Computed values

| Crystal | Space group | Method | ΔE_hull [meV per atom] | E_coh per atom [eV/atom] | Electronic density of states at the Fermi level N(EF) [per eV per atom] | Bare Sommerfeld coefficient [mJ/(mol K²)] | Crystallographic density Dx [g/cm^3] |
|---|---|---|---|---|---|---|---|
| tetragonal Ga6LaRh | P4/mmm | DFT (r2SCAN) | 0.0 | 3.90 | 0.31 | 5.92 | 7.32 |